DFT results

With PBEsol, we obtain for In<sub>3</sub>AlP<sub>3</sub>As (space group Amm2) a unit-cell volume of 395.1 Å³ and a number of formula units Z of 2.
Calculations on ZrS2 (space group R-3m) with r2SCAN+D3(BJ)-ATM yield a unit-cell volume (hexagonal axes) of 211.5 Å³ and a number of formula units Z of 3.
With r2SCAN+rVV10, we obtain for copper(III) oxide (space group R-3c) a unit-cell volume (hexagonal axes) of 278.7 Å³ and a number of formula units Z of 6.
With r2SCAN+SOC, we obtain for Li2HgBr4 (space group I-4) a unit-cell volume (Z = 2) of 407.8 Å³ and a volume per atom of 29.13 Å³.
With r²SCAN, we obtain for Ag<sub>6</sub>GeO<sub>4</sub>I<sub>2</sub> (space group R3) a unit-cell volume (hexagonal axes, 39 atoms) of 785.8 Å³.
With r²SCAN, we obtain for Ti<sub>10</sub>Ge<sub>3</sub>Si<sub>3</sub> (space group P-62m) a unit-cell volume of 250.9 Å³ and a number of atoms in the cell of 16.
With RPBE, we obtain for YPbPS (space group P4/mmm) a unit-cell volume (4 atoms) of 102.0 Å³.
With r2SCAN+D3(BJ), we obtain for TaS2 (space group Pa-3) a unit-cell volume of 219.9 Å³, a number of formula units Z of 4 and a volume per atom of 18.33 Å³.
Calculations on C<sub>2</sub>H<sub>5</sub>F<sub>6</sub>N<sub>2</sub>As (space group P2<sub>1</sub>/c) with r2SCAN+D3(BJ) yield a unit-cell volume of 647.8 Å³ and a number of atoms in the cell of 64.
With PBEsol, we obtain for CoNi2Si6 (space group Immm) a unit-cell volume (Z = 2) of 230.2 Å³ and a volume per atom of 12.79 Å³.
With PBEsol, we obtain for LaCd<sub>2</sub> (space group P6/mmm) a unit-cell volume of 75.99 Å³ and a number of atoms in the cell of 3.
Calculations on Mg<sub>8</sub>WO<sub>4</sub>(SO<sub>4</sub>)<sub>7</sub> (space group Cmm2) with r2SCAN0 yield a unit-cell volume of 1070 Å³ and a number of atoms in the cell of 96.
Calculations on CaLaMg<sub>4</sub> (space group Imm2) with r²SCAN yield a unit-cell volume (12 atoms) of 358.0 Å³.
With PBE, we obtain for CrMnSe<sub>2</sub> (space group P-3m1) (remark: not the ground state) a unit-cell volume (4 atoms) of 73.86 Å³ and a volume per atom of 18.47 Å³.
With r²SCAN, we obtain for Ag4Al7 (space group C2/m) a unit-cell volume of 359.0 Å³, a number of formula units Z of 2 and a volume per atom of 16.32 Å³.
With r²SCAN, we obtain for Y<sub>2</sub>MnCoSi<sub>2</sub> (space group P2<sub>1</sub>/m) a unit-cell volume of 216.8 Å³ and a number of atoms in the cell of 12.
With r²SCAN, we obtain for manganese monosilicide (space group P4/mmm) a unit-cell volume (Z = 1) of 22.24 Å³.
Calculations on Ni<sub>3</sub>Sb (space group P6<sub>3</sub>/mmc) with r²SCAN yield a unit-cell volume (8 atoms) of 100.5 Å³.
Calculations on Ta3Au2C2 (space group R-3m) with r²SCAN yield a unit-cell volume (hexagonal axes, Z = 3) of 299.9 Å³.
With LAK, we obtain for rutile tin dioxide a unit-cell volume of 73.40 Å³ and a number of formula units Z of 2.
Calculations on Ga(NH<sub>3</sub>)(NH<sub>2</sub>)F<sub>2</sub> (space group Aem2) with r2SCAN+rVV10 yield a unit-cell volume of 304.8 Å³ and a number of formula units Z of 4.
Calculations on Sr<sub>2</sub>SiTeSe<sub>3</sub> (space group P2<sub>1</sub>/m) with PBEsol yield a unit-cell volume (14 atoms) of 396.8 Å³.
Calculations on Cd3S2Se (space group Cm) with PBE yield a unit-cell volume (24 atoms) of 653.5 Å³.
Calculations on lanthanum scandate (space group P3m1) with MACE-MPA-0 (machine-learned potential) yield a unit-cell volume (Z = 1) of 71.30 Å³.
Calculations on Cs<sub>2</sub>PdBr<sub>5</sub> (space group Cmcm) with r2SCAN+rVV10 yield a unit-cell volume (Z = 4) of 1163 Å³.
With r²SCAN, we obtain for orthorhombic lanthanum tantalate a unit-cell volume (Z = 4) of 328.4 Å³.
Calculations on U<sub>4</sub>ReOsAl<sub>6</sub> (space group P-3m1) with SevenNet-0 (machine-learned potential) yield a unit-cell volume of 218.8 Å³ and a number of formula units Z of 1.
Calculations on GaInP<sub>2</sub> (space group C2/m) with r²SCAN yield a unit-cell volume of 368.2 Å³ and a number of atoms in the cell of 16.
With PBE, we obtain for HfTiN<sub>2</sub> (space group P4/mmm) a unit-cell volume of 42.71 Å³ and a number of atoms in the cell of 4.
With PBEsol, we obtain for Pd3Co3Si2 (space group Pmmm) a unit-cell volume of 97.55 Å³ and a number of atoms in the cell of 8.
With SevenNet-l3i5+D3(BJ) (machine-learned potential), we obtain for Sn4S7Se (space group Pm) a unit-cell volume of 280.4 Å³ and a number of atoms in the cell of 12.
With PET-OMAD-S (machine-learned potential), we obtain for GaY<sub>3</sub>N<sub>4</sub> (space group P-43m) a unit-cell volume of 129.0 Å³ and a number of atoms in the cell of 8.